Calculated properties

Cu$_{2}$SiS$_{3}$ in Cmc2$_{1}$ by r²SCAN => ∂P$_{a}$/∂T at constant strain at 300 K 2.9 MPa/K, ∂P$_{b}$/∂T at constant strain at 300 K 3.0 MPa/K, ∂P$_{c}$/∂T at constant strain at 300 K 2.7 MPa/K
MgNi$_{2}$O$_{4}$ in I4$_{1}$/a by r2SCAN+U => ∂P$_{a}$/∂T at constant strain at 300 K 3.1 MPa/K, ∂P$_{b}$/∂T at constant strain at 300 K 3.1 MPa/K, ∂P$_{c}$/∂T at constant strain at 300 K 3.6 MPa/K